Crystal & Symmetry & Method & Result \\
\hline
orthorhombic La$_{3}$YC$_{8}$ & Immm, no. 71 & r²SCAN & conventional cell volume 392.6 Å³; number of formula units Z 2 \\
14H-carborundum & P3m1, no. 156 & r²SCAN & unit-cell volume (28 atoms) 289.1 Å³; volume per atom 10.32 Å³ \\
SrPdAuSi2 & I-4m2 & r²SCAN+SOC & conventional cell volume (10 atoms) 190.5 Å³ \\
monoclinic Rb$_{3}$PuF$_{6}$ & C2, no. 5 & r²SCAN+U & unit cell volume 439.4 Å³; number of atoms in the cell 20; volume per atom 21.97 Å³ \\
tetragonal HfTiSe$_{4}$ & I$\bar{4}$m2, no. 119 & GGA-PBE & unit cell volume 302.5 Å³; number of atoms in the cell 12 \\
tetragonal perchlorate of potash (KClO$_{4}$) & I4$_{1}$/a, no. 88 & GGA-PBE & unit cell volume (24 atoms) 392.2 Å³ \\
Rb2ZrCl4Br2 & C2/m & HSE & volume of the unit cell 601.9 Å³; number of formula units Z 2 \\
Ba2TlTaO6 & Fm-3m & GGA-PBEsol & volume of the conventional unit cell 591.8 Å³; number of formula units Z 4; volume per atom 14.79 Å³ \\
1T-stannic selenide & - & PBE+D3(BJ) & unit cell volume (3 atoms) 76.77 Å³; volume per atom 25.59 Å³ \\
cubic Ru$_{2}$Si & Fm$\bar{3}$m, no. 225 & r²SCAN-L & unit cell volume (Z = 4) 177.3 Å³ \\
cubic CoCu$_{2}$ & Fm$\bar{3}$m, no. 225 & SevenNet-0 (machine-learned potential) & cell volume V (Z = 4) 176.6 Å³ \\
CdThMo3O12 & P63/m & r²SCAN & unit-cell volume 532.4 Å³; number of formula units Z 2 \\
SrMg6Ag4 & P-6m2 & r²SCAN & unit cell volume (Z = 1) 243.2 Å³; volume per atom 22.11 Å³ \\
tetragonal CaLa$_{2}$Zn & P4/mmm, no. 123 & OFR2 & unit-cell volume 129.9 Å³; number of formula units Z 1 \\
SrLaZnRuO6 & Pc & r²SCAN & unit cell volume 247.8 Å³; number of formula units Z 2 \\
rhombohedral WSTe & R3m, no. 160 & DFT-LDA & volume of the conventional unit cell (hexagonal axes) 181.0 Å³; number of formula units Z 3; volume per atom 20.11 Å³ \\
orthorhombic Ti$_{2}$Nb$_{2}$CoAl$_{7}$ & Imm2, no. 44 & GGA-PBEsol & conventional cell volume (Z = 2) 363.1 Å³; volume per atom 15.13 Å³ \\
tetragonal Li$_{2}$Ti$_{4}$Cu$_{3}$ & I4/mmm, no. 139 & r²SCAN+rVV10 & unit cell volume (18 atoms) 273.2 Å³ \\
tetragonal TiZnPb$_{2}$ & P4/mmm, no. 123 & HSE & cell volume 87.86 Å³; number of formula units Z 1 \\
orthorhombic platinum monosilicide (PtSi) & Pmmn, no. 59 & MACE-MPA-0 (machine-learned potential) & cell volume (4 atoms) 57.80 Å³ \\
tetragonal Hg$_{2}$Zn$_{3}$S$_{4}$Se & I$\bar{4}$m2, no. 119 & PBE0+SOC & volume of the conventional unit cell (20 atoms) 452.9 Å³ \\
cubic aluminium trifluoride & - & DFT-LDA & conventional cell volume 45.57 Å³; number of atoms in the cell 4 \\
rhombohedral Sr$_{2}$Au$_{3}$Si & R$\bar{3}$m, no. 166 & GGA-PBEsol & unit cell volume (hexagonal axes, Z = 3) 383.4 Å³ \\
Pb2V2O5(SeO3)2 & P-1 & vdW-DF3-opt2 & unit cell volume 475.7 Å³; number of atoms in the cell 34; volume per atom 13.99 Å³ \\